Calculated properties

HSE predicts that BaHfSb₂ (R3̄m, No. 166) has a cell volume V (hexagonal axes) of 385.6 Å³ and a number of atoms in the cell of 12.
GGA-PBE predicts that CNNaO (R3m, No. 160) has a unit-cell volume (hexagonal axes, 12 atoms) of 177.7 Å³.